Calculated properties

NaLaCl4 in C2/c / r2SCAN+rVV10 / principal component of the electric field gradient at the sodium site 0.35 ×10²¹ V/m² / EFG asymmetry (Na) 0.96 / size of the Na NMR quadrupolar coupling CQ 0.875 MHz / highest-frequency Na NQR line 0.501 MHz / principal component of the electric field gradient at the lanthanum site 4.85 ×10²¹ V/m² / EFG asymmetry (La) 0.19
I5 Mg1 Rb1 Sr1 in C2/c, #15 / r2SCAN+rVV10 / principal component of the electric field gradient at the rubidium site 3.58 ×10²¹ V/m² / EFG asymmetry (Rb) 0.24 / size of the Rb NMR quadrupolar coupling CQ 11.6 MHz / highest-frequency Rb NQR line 5.83 MHz / principal component of the electric field gradient at the strontium site -4.73 ×10²¹ V/m² / EFG asymmetry (Sr) 0.17
B1 Ca1 Pd3 in Cmcm, #63 / r2SCAN / principal component of the electric field gradient at the calcium site 0.39 ×10²¹ V/m² / EFG asymmetry (Ca) 0.32 / size of the Ca NMR quadrupolar coupling CQ 0.389 MHz / highest-frequency Ca NQR line 0.082 MHz / principal component of the electric field gradient at the boron site -0.54 ×10²¹ V/m² / EFG asymmetry (B) 0.21
B1 Fe4 Lu1 in P6/mmm, #191 / r2SCAN / principal component of the electric field gradient at the boron site -0.72 ×10²¹ V/m² / EFG asymmetry (B) 0.00 / size of the B NMR quadrupolar coupling CQ 0.711 MHz / highest-frequency B NQR line 0.356 MHz
Cu5 V1 Zn4 in P4/mmm, #123 / r2SCAN / principal component of the electric field gradient at the vanadium site 2.40 ×10²¹ V/m² / EFG asymmetry (V) 0.00 / size of the V NMR quadrupolar coupling CQ 3.02 MHz / highest-frequency V NQR line 0.646 MHz
La2TaIr4Ge3 in P-4m2 / r2SCAN / principal component of the electric field gradient at the lanthanum site 5.70 ×10²¹ V/m² / size of the La NMR quadrupolar coupling CQ 28.4 MHz / highest-frequency La NQR line 6.07 MHz / principal component of the electric field gradient at the tantalum site 7.67 ×10²¹ V/m² / EFG asymmetry (Ta) 0.00
Ga4 Sc2 Zr1 in Immm, #71 / r2SCAN / principal component of the electric field gradient at the scandium site -0.47 ×10²¹ V/m² / EFG asymmetry (Sc) 0.30 / size of the Sc NMR quadrupolar coupling CQ 2.51 MHz / highest-frequency Sc NQR line 0.533 MHz / principal component of the electric field gradient at the zirconium site 0.86 ×10²¹ V/m² / EFG asymmetry (Zr) 0.59
YCmS3 in Cmcm, #63 / r2SCAN / principal component of the electric field gradient at the yttrium site -3.03 ×10²¹ V/m² / EFG asymmetry (Y) 0.30
C17H12BrCl4NO2 in P21, #4 / r2SCAN+rVV10 / principal component of the electric field gradient at the nitrogen site -9.49 ×10²¹ V/m² / EFG asymmetry (N) 0.18 / size of the N NMR quadrupolar coupling CQ 4.69 MHz / highest-frequency N NQR line 3.73 MHz / principal component of the electric field gradient at the bromine site 74.5 ×10²¹ V/m² / EFG asymmetry (Br) 0.12
Se2 Te2 Y3 in C2/m, #12 / r2SCAN+rVV10 / principal component of the electric field gradient at the tellurium site -3.86 ×10²¹ V/m² / EFG asymmetry (Te) 0.54 / principal component of the electric field gradient at the selenium site -3.07 ×10²¹ V/m² / EFG asymmetry (Se) 0.57
Mg8Ag6In in R-3 / r2SCAN / principal component of the electric field gradient at the silver site 2.71 ×10²¹ V/m² / EFG asymmetry (Ag) 0.05 / principal component of the electric field gradient at the indium site 15.2 ×10²¹ V/m² / EFG asymmetry (In) 0.00 / size of the In NMR quadrupolar coupling CQ 283 MHz / highest-frequency In NQR line 47.1 MHz
BaCuSF (barium copper sulfur fluoride) in P4/nmm, #129 / r2SCAN / principal component of the electric field gradient at the fluorine site 1.50 ×10²¹ V/m² / EFG asymmetry (F) 0.00
Ag1 F5 Zr1 in Immm, #71 / r2SCAN / principal component of the electric field gradient at the silver site 7.63 ×10²¹ V/m² / EFG asymmetry (Ag) 0.64 / principal component of the electric field gradient at the zirconium site 14.0 ×10²¹ V/m² / EFG asymmetry (Zr) 0.10 / size of the Zr NMR quadrupolar coupling CQ 59.4 MHz / highest-frequency Zr NQR line 17.8 MHz
ZrCuAl2 in P4/mmm / r2SCAN / principal component of the electric field gradient at the zirconium site 2.22 ×10²¹ V/m² / EFG asymmetry (Zr) 0.00 / size of the Zr NMR quadrupolar coupling CQ 9.43 MHz / highest-frequency Zr NQR line 2.83 MHz / principal component of the electric field gradient at the copper site 3.42 ×10²¹ V/m² / EFG asymmetry (Cu) 0.00
Ir3 Rh3 V2 in P-6m2, #187 / r2SCAN / principal component of the electric field gradient at the rhodium site -4.10 ×10²¹ V/m² / EFG asymmetry (Rh) 0.20
Ag2 La2 Pd1 in Amm2, #38 / r2SCAN / principal component of the electric field gradient at the palladium site -13.3 ×10²¹ V/m² / EFG asymmetry (Pd) 0.58 / size of the Pd NMR quadrupolar coupling CQ 213 MHz / highest-frequency Pd NQR line 60.4 MHz